Simulation summary

crystal & symmetry & theory & result \\
\hline
Ca2Mn2AsBr5 & No. 164 & r2SCAN+U+rVV10 & cell volume V (Z = 2) 562.8 Å³ \\
KAl2TaO6 & R-3 & MACE-MPA-0 (machine-learned potential) & cell volume V (hexagonal axes) 376.3 Å³; number of atoms in the cell 30; volume per atom 12.54 Å³ \\